CsYHgSe3 (Cmcm); PBE+D3; conventional cell volume (Z = 4): 738.2 Å³; volume per atom: 30.76 Å³
K2In3Ga3 (R3m, rhombohedral); PW91; unit cell volume (hexagonal axes): 671.1 Å³; number of formula units Z: 3
RuGaH6 (R-3, rhombohedral); GGA-PBEsol; volume of the unit cell (hexagonal axes, 24 atoms): 172.2 Å³
Ga2PSb (C2/m, monoclinic); GGA-PBEsol; volume of the unit cell: 157.6 Å³; number of formula units Z: 2; volume per atom: 19.70 Å³
CuCoS2 (R-3m, rhombohedral); PET-OMat-S (machine-learned potential); conventional cell volume (hexagonal axes): 166.1 Å³; number of atoms in the cell: 12
AuSnSe2 (R-3m, rhombohedral); r²SCAN+rVV10; cell volume (hexagonal axes, Z = 3): 347.8 Å³
MnAl2Si (P42nm, tetragonal); r2SCAN meta-GGA; cell volume V: 236.3 Å³; number of atoms in the cell: 16
GdPdIn (P-62m, hexagonal); r2SCAN meta-GGA; conventional cell volume: 199.8 Å³; number of atoms in the cell: 9; volume per atom: 22.20 Å³
K2ClBr (R-3m); r²SCAN+D3(BJ); conventional cell volume (hexagonal axes, 12 atoms): 391.4 Å³; volume per atom: 32.62 Å³
CoNi2Ga3 (P4/mmm, tetragonal); r2SCAN meta-GGA; unit-cell volume (6 atoms): 70.73 Å³
LiLaS2 (R3m, rhombohedral); vdW-DF-C09; volume of the unit cell (hexagonal axes): 287.4 Å³; number of formula units Z: 3
Rb2Ca2Cl5Br (Cmmm, orthorhombic); GGA-PBEsol; unit cell volume: 622.2 Å³; number of formula units Z: 2
LaNiCd (Cmcm, orthorhombic); r2SCAN meta-GGA; unit cell volume: 269.3 Å³; number of formula units Z: 4
Rb4Hg2O (C2/m, monoclinic); MACE-MPA-0 (machine-learned potential); unit cell volume (14 atoms): 614.2 Å³
RaPbSeO6 (P312); r2SCAN meta-GGA; unit cell volume: 146.1 Å³; number of atoms in the cell: 9
TiAl3-type TaPd3; EAM (force field); unit-cell volume: 125.9 Å³; number of formula units Z: 2
SrPb2Se3 (Immm, orthorhombic); r²SCAN+rVV10; volume of the unit cell (Z = 2): 354.2 Å³; volume per atom: 29.52 Å³
Cu6ZrWS8 (F-43m, cubic); r2SCAN meta-GGA; unit cell volume: 1329 Å³; number of formula units Z: 4; volume per atom: 20.77 Å³
P2O2Te (C2/c); r²SCAN+rVV10; unit-cell volume (Z = 8): 798.0 Å³
CuCl (I41/amd); r2SCAN meta-GGA; conventional cell volume: 341.9 Å³; number of atoms in the cell: 16
MoPt4 (I4/m, tetragonal); HSE03; conventional cell volume (10 atoms): 150.3 Å³
CaHfO3 (R-3, rhombohedral); r2SCAN meta-GGA; unit cell volume (hexagonal axes): 404.7 Å³; number of formula units Z: 6; volume per atom: 13.49 Å³
Mg3F2Br4 (I4/mmm, tetragonal); PET-MAD-S 1.6 (machine-learned potential); unit cell volume: 456.7 Å³; number of formula units Z: 2
Ni3Ir13 (Amm2); r2SCAN meta-GGA; unit cell volume: 438.4 Å³; number of atoms in the cell: 32